First-principles data

* B2 AlIr: SCAN unit-cell parameter a 2.969 Å; vs measured: a = 2.985 Å (B2)
* Ba2B6O9(OH)4 [P21]: PBE+D3 unit-cell parameter a 6.845 Å, lattice parameter b 8.738 Å, c-axis lattice parameter 8.482 Å, β 100.80 deg
* CoEu2S2Te2O14 [P-1, triclinic], N-for-O substitution (site 7 of 7), 1/28 substitution: PBEsol unit-cell parameter a 5.383 Å, lattice parameter b 7.615 Å, c-axis lattice parameter 7.969 Å, mean distance between the dopant and the closest atom 1.536 Å, volume change per atom -2.985 %
* Ca2Sc3S6 [C2/m]: r2SCAN unit-cell parameter a 6.497 Å, lattice parameter b 11.25 Å, c-axis lattice parameter 6.810 Å, crystallographic density D_x 2.867 g cm⁻³, mean nearest-neighbour distance 2.639 Å, cell angle beta (conventional cell) 108.5 deg
* NiRu2Sc3 [P4/mmm, tetragonal]: r2SCAN unit-cell parameter a 3.201 Å, c-axis lattice parameter 9.406 Å, crystallographic density D_x 6.816 g cm⁻³, mean nearest-neighbour distance 2.734 Å
* InZn2AgO4 [I-42m, tetragonal]: r2SCAN unit-cell parameter a 4.758 Å, c-axis lattice parameter 9.728 Å, crystallographic density D_x 6.296 g cm⁻³, mean nearest-neighbour distance 2.033 Å
* h-holmium manganite: revPBE unit-cell parameter a 6.177 Å, c-axis lattice parameter 11.535 Å; vs measured: a = 6.134, c = 11.41 Å (hexagonal, LuMnO3 type, prepared at 1400 °C, air-quenched)
* ZrHfSSe3 [P1, triclinic]: rVV10 unit-cell parameter a 3.777 Å, lattice parameter b 6.538 Å, c-axis lattice parameter 7.196 Å, crystallographic density D_x 5.912 g cm⁻³, mean nearest-neighbour distance 2.638 Å, mean separation ⟨d⟩ between hafnium and its 6 closest neighbors 2.680 Å